Simulation summary

formula & symmetry & method & remark & magnetic moment per formula unit [μB] \\
\hline
Hf₇TiO₁₆ & P2 & r²SCAN & - & 0.00 \\
CaCrF₅ & C2/c & PBE+U & - & 0.00 \\
Fe6Ge2P & P-62m & r²SCAN & - & 12.67 \\
RbFe2SbO5 & P2/c & r2SCAN+U & - & 0.00 \\
SrMnF₅ & Immm & r2SCAN+U & - & 0.00 \\
LiSrTiH6 & F-43m & WC & another spin order may be lower & 1.00 \\
ZnAuF₇ & Imma & r2SCAN+rVV10 & - & 0.00 \\
Rh2Co4Ni & Imm2 & PBE & another spin order may be lower & 8.06 \\
V₄GaPN₂ & P6̄m2 & r²SCAN & - & 0.00 \\
C40 TaSi2 & P6422 & r²SCAN & - & 0.00 \\
GdPd & Cmcm & LAK & - & 7.61 \\
HfTa₁₁C₆ & P31m & r²SCAN & - & 0.00 \\